First-principles data

According to r²SCAN with HSE06 band edges, a N monovacancy in Mg₂TaN₃ (space group C2/m) (8j site at (0.25, 0.17, 0.27)) (remark: further charges may be stable) has a number of unpaired electrons in the +3 charge state of 0.00, a number of unpaired electrons in the +2 charge state of 1 and a number of unpaired electrons in the +1 charge state of 0.00. According to r²SCAN with HSE06 band edges, F on O's site in Lu2O3 (space group Ia-3) (remark: further charges may be stable) has a number of unpaired electrons in the +1 charge state of 0.00 and a number of unpaired electrons in the 0 charge state of 1. According to r²SCAN with HSE06 band edges, a Sr monovacancy in α-SrCN₂ (remark: further charges may be stable) has a number of unpaired electrons in the 0 charge state of 0.00, a number of unpaired electrons in the -1 charge state of 1 and a number of unpaired electrons in the -2 charge state of 0.00. According to r²SCAN+rVV10 with HSE06 band edges, Al vacancy in InAlSb2 (space group P-4m2) (remark: further charges may be stable) has a number of unpaired electrons in the +1 charge state of 0.00, a number of unpaired electrons in the -2 charge state of 1 and a number of unpaired electrons in the -3 charge state of 0.00. At the r²SCAN with HSE06 band edges level, Mg on Y's site in Ba2Y(CO3)2F3 (space group Pbcn) (remark: further charges may be stable) shows a number of unpaired electrons in the 0 charge state of 1 and a number of unpaired electrons in the -1 charge state of 0.00. According to r²SCAN with HSE06 band edges, a Se-on-S antisite defect in Mg₂SeS (space group P3m1) (remark: Its formation energy is below zero at every Fermi level, so either the crystal takes up this defect in bulk, or a competing phase that would limit it isn't listed) has a number of unpaired electrons in the +1 charge state of 1 and a number of unpaired electrons in the 0 charge state of 0.00. At the r²SCAN with HSE06 band edges level, a Te monovacancy in BaGeTeO₆ (space group P312) (remark: further charges may be stable) shows a number of unpaired electrons in the -3 charge state of 1 and a number of unpaired electrons in the -4 charge state of 0.00. At the r²SCAN+rVV10 with HSE06 band edges level, an Al atom occupying a Sn lattice site in BaSnS₃ (space group Pnma) shows a number of unpaired electrons in the +1 charge state of 0.00, a number of unpaired electrons in the 0 charge state of 1 and a number of unpaired electrons in the -1 charge state of 0.00. According to r²SCAN with HSE06 band edges, a Mn atom occupying a Ga lattice site in Ga₈As₇P (space group F-43m) (at (0.13, 0.13, 0.13) on a 16e lattice site) (remark: further charges may be stable) has a number of unpaired electrons in the 0 charge state of 4 and a number of unpaired electrons in the -1 charge state of 5. At the r²SCAN with HSE06 band edges level, a Sn monovacancy in SnGe₃O₈ (space group Immm) shows a number of unpaired electrons in the +3 charge state of 1, a number of unpaired electrons in the +1 charge state of 1, a number of unpaired electrons in the 0 charge state of 0.00, a number of unpaired electrons in the -2 charge state of 2 and a number of unpaired electrons in the -3 charge state of 1. According to r²SCAN with HSE06 band edges, a W atom occupying a Ta lattice site in MgTa₂O₆ (space group Pbcn) has a number of unpaired electrons in the +1 charge state of 0.00, a number of unpaired electrons in the 0 charge state of 1, a number of unpaired electrons in the -1 charge state of 0.00, a number of unpaired electrons in the -2 charge state of 1 and a number of unpaired electrons in the -3 charge state of 0.00. At the r²SCAN+rVV10 with HSE06 band edges level, a Mg-on-Sn antisite defect in chalcopyrite MgSnAs₂ (space group I-42d) shows a number of unpaired electrons in the 0 charge state of 0.00, a number of unpaired electrons in the -1 charge state of 1 and a number of unpaired electrons in the -2 charge state of 0.00. According to r²SCAN with HSE06 band edges, a Zr monovacancy in Hf₃ZrO₈ (space group P1) has a number of unpaired electrons in the +2 charge state of 0.00, a number of unpaired electrons in the +1 charge state of 1, a number of unpaired electrons in the 0 charge state of 0.00, a number of unpaired electrons in the -1 charge state of 1, a number of unpaired electrons in the -2 charge state of 0.00 and a number of unpaired electrons in the -3 charge state of 1. According to r²SCAN+rVV10 with HSE06 band edges, a F atom occupying a S lattice site in 1T-PtS₂ has a number of unpaired electrons in the +1 charge state of 0.00, a number of unpaired electrons in the 0 charge state of 1 and a number of unpaired electrons in the -1 charge state of 0.00. According to r²SCAN with HSE06 band edges, a Zr atom occupying an Y lattice site in rhombohedral YOF has a number of unpaired electrons in the +1 charge state of 0.00, a number of unpaired electrons in the 0 charge state of 1, a number of unpaired electrons in the -1 charge state of 0.00, a number of unpaired electrons in the -2 charge state of 1 and a number of unpaired electrons in the -3 charge state of 0.00. According to r²SCAN with HSE06 band edges, a Sb-on-Bi antisite defect in Bi₂CuSbO₆ (space group P2₁/c) has a number of unpaired electrons in the +1 charge state of 1, a number of unpaired electrons in the 0 charge state of 0.00 and a number of unpaired electrons in the -2 charge state of 0.00. According to r²SCAN with HSE06 band edges, H at an interstitial site in Mg₃TeO₆ (space group R-3) has a number of unpaired electrons in the +1 charge state of 0.00, a number of unpaired electrons in the 0 charge state of 1 and a number of unpaired electrons in the -1 charge state of 0.00. At the r²SCAN+rVV10 with HSE06 band edges level, In vacancy in Ag2In2SeS3 (space group C2) (remark: further charges may be stable) shows a number of unpaired electrons in the +2 charge state of 1, a number of unpaired electrons in the +1 charge state of 0.00, a number of unpaired electrons in the 0 charge state of 1 and a number of unpaired electrons in the -1 charge state of 0.00. According to r²SCAN with HSE06 band edges, an O monovacancy in scheelite LuVO₄ has a number of unpaired electrons in the +2 charge state of 0.00 and a number of unpaired electrons in the +1 charge state of 1. According to r²SCAN with HSE06 band edges, a N atom occupying an O lattice site in La₄Zr₃O₁₂ (space group P1) (1a site at (0.66, 0.49, 0.18)) has a number of unpaired electrons in the +3 charge state of 0.00, a number of unpaired electrons in the +2 charge state of 1 and a number of unpaired electrons in the -1 charge state of 0.00. According to r²SCAN+rVV10 with HSE06 band edges, V on In's site in CdIn4P4Se (space group R3m) (site 3a at 0 0 0.8) has a number of unpaired electrons in the +1 charge state of 1 and a number of unpaired electrons in the 0 charge state of 2. According to r²SCAN with HSE06 band edges, an Al atom occupying a Hf lattice site in BaHf(BO₃)₂ (space group R-3c) (remark: further charges may be stable) has a number of unpaired electrons in the 0 charge state of 1 and a number of unpaired electrons in the -1 charge state of 0.00. At the r²SCAN with HSE06 band edges level, H at an interstitial site in Sr₂BiV₃O₁₁ (space group P-1) shows a number of unpaired electrons in the +1 charge state of 0.00, a number of unpaired electrons in the 0 charge state of 1 and a number of unpaired electrons in the -1 charge state of 0.00. According to r²SCAN+rVV10 with HSE06 band edges, Cu at an interstitial site in Te₂SeO₇ (space group Pmn2₁) (remark: further charges may be stable) has a number of unpaired electrons in the +2 charge state of 1, a number of unpaired electrons in the 0 charge state of 1 and a number of unpaired electrons in the -1 charge state of 0.00.